{"compound": "SnS", "space_group": "R3m", "method": "r2SCAN+rVV10", "unit cell volume (hexagonal axes) [Å³]": 147.2, "number of formula units Z": 3, "volume per atom [Å³]": 24.53}
{"compound": "monoclinic Rh2AuSn4", "space_group": "C2/m, No. 12", "method": "r²SCAN", "volume of the unit cell [Å³]": 290.6, "number of formula units Z": 2}
{"compound": "hexagonal TiBH", "space_group": "P63/mmc, No. 194", "method": "PBE", "cell volume V (12 atoms) [Å³]": 94.56}
{"compound": "Y3Mn13B2", "space_group": "C222", "method": "PBE", "conventional cell volume [Å³]": 493.9, "number of atoms in the cell": 36}
{"compound": "AlGaP2", "space_group": "P-4m2", "method": "MS2", "cell volume [Å³]": 82.47, "number of atoms in the cell": 4, "volume per atom [Å³]": 20.62}
{"compound": "orthorhombic AgHS", "space_group": "Ama2, No. 40", "method": "HSE06", "remark": "doubtful: it relaxed to a cell whose proportions differ from the given one's by over 8%", "unit cell volume (12 atoms) [Å³]": 223.0, "volume per atom [Å³]": 18.58}
{"compound": "tetragonal Th3Si2", "space_group": "P4/mbm, No. 127", "method": "r2SCAN0", "cell volume [Å³]": 257.5, "number of formula units Z": 2, "volume per atom [Å³]": 25.75}
{"compound": "orthorhombic Ta2O5", "space_group": "Pbam, No. 55", "method": "PET-OMAD-S (machine-learned potential)", "cell volume V (Z = 2) [Å³]": 247.1, "volume per atom [Å³]": 17.65}
{"compound": "Pb2SnCl6", "space_group": "P-62m", "method": "vdW-DF-cx", "volume of the unit cell (Z = 1) [Å³]": 219.3, "volume per atom [Å³]": 24.37}
{"compound": "rhombohedral GeSi7", "space_group": "R3m, No. 160", "method": "r²SCAN", "unit cell volume (hexagonal axes) [Å³]": 490.7, "number of atoms in the cell": 24, "volume per atom [Å³]": 20.44}
{"compound": "monoclinic AgSbS2", "space_group": "P2/c, No. 13", "method": "HSE06", "volume of the conventional unit cell [Å³]": 358.9, "number of atoms in the cell": 16, "volume per atom [Å³]": 22.43}
{"compound": "cubic ZrO2", "space_group": "Fm-3m, No. 225", "method": "rSCAN", "cell volume V (12 atoms) [Å³]": 130.5}
{"compound": "orthorhombic TaMoN2", "space_group": "Pmma, No. 51", "method": "PBEsol", "volume of the conventional unit cell [Å³]": 81.19, "number of formula units Z": 2}
{"compound": "tetragonal SmZnSb2", "space_group": "P4/nmm, No. 129", "method": "r²SCAN", "unit cell volume (Z = 2) [Å³]": 202.2}
{"compound": "Pd8Sn3", "space_group": "C2/m", "method": "r2SCAN+D3(BJ)-ATM", "cell volume V [Å³]": 353.8, "number of formula units Z": 2, "volume per atom [Å³]": 16.08}
{"compound": "rhombohedral Ge4TeSe3", "space_group": "R3m, No. 160", "method": "r2SCAN+rVV10", "cell volume (hexagonal axes, 24 atoms) [Å³]": 587.3, "volume per atom [Å³]": 24.47}
{"compound": "cubic Cs2YInF6", "space_group": "Fm-3m, No. 225", "method": "r²SCAN", "unit cell volume (40 atoms) [Å³]": 880.0}
{"compound": "PtTe", "space_group": "R-3m", "method": "PBE+D3(BJ)", "unit cell volume (hexagonal axes) [Å³]": 267.8, "number of atoms in the cell": 12, "volume per atom [Å³]": 22.31}
{"compound": "Cs2RbNa3As2", "space_group": "R-3m", "method": "N12-SX", "unit-cell volume (hexagonal axes) [Å³]": 940.9, "number of formula units Z": 3}
{"compound": "zinc-blende BP", "space_group": "F-43m", "method": "LDA", "unit cell volume [Å³]": 90.56, "number of atoms in the cell": 8}
{"compound": "monoclinic Mg8Pd2Ag4SnSi", "space_group": "C2/m, No. 12", "method": "PET-OMAD-S (machine-learned potential)", "cell volume V [Å³]": 564.9, "number of formula units Z": 2}
{"compound": "triclinic SbPSO7", "space_group": "P1, No. 1", "method": "r2SCAN+rVV10", "unit-cell volume [Å³]": 138.4, "number of formula units Z": 1, "volume per atom [Å³]": 13.84}
{"compound": "rhombohedral Ca2Mg15Al2", "space_group": "R-3m, No. 166", "method": "r²SCAN", "unit cell volume (hexagonal axes, Z = 3) [Å³]": 1370}
{"compound": "trigonal InAlSb2", "space_group": "P3m1, No. 156", "method": "PBEsol", "unit-cell volume [Å³]": 127.4, "number of formula units Z": 1}
{"compound": "tetragonal BaMgPb", "space_group": "P4/nmm, No. 129", "method": "r²SCAN", "conventional cell volume [Å³]": 204.5, "number of atoms in the cell": 6}
{"compound": "Rb2LiAlH6", "space_group": "P-3m1", "method": "r²SCAN", "unit-cell volume (Z = 1) [Å³]": 145.6}
{"compound": "tetragonal Zr4Ni4LiAg", "space_group": "P4/mbm, No. 127", "method": "r²SCAN", "unit-cell volume [Å³]": 330.6, "number of atoms in the cell": 20}
{"compound": "triclinic Fe17V2O4(PO4)11", "space_group": "P1, No. 1", "method": "r2SCAN+U", "unit cell volume [Å³]": 915.7, "number of atoms in the cell": 78}
{"compound": "cubic Ba2ZrSnO6", "space_group": "Fm-3m, No. 225", "method": "r2SCAN+D3(BJ)-ATM", "cell volume [Å³]": 574.7, "number of formula units Z": 4}
{"compound": "Ba2Ni(OH)6", "space_group": "P21/c", "method": "r2SCAN+U", "volume of the unit cell (30 atoms) [Å³]": 316.8}
{"compound": "MnV3S8", "space_group": "P63mc", "method": "r²SCAN", "volume of the conventional unit cell [Å³]": 437.0, "number of formula units Z": 2, "volume per atom [Å³]": 18.21}
{"compound": "KZnGaAs2", "space_group": "Pnma", "method": "HSE06+D3", "unit cell volume [Å³]": 438.6, "number of atoms in the cell": 20}